monoclinic NiPdSi$_{2}$ [P2$_{1}$/m, #11], sulfur interstitial ($\mathrm{S_{i}}$)
functional: r2SCAN
lattice volume expansion due to a single sulfur interstitial: 23.4 Å3
difference in total cell magnetic moment (with minus without one interstitial S atom): 0.00 Bohr magnetons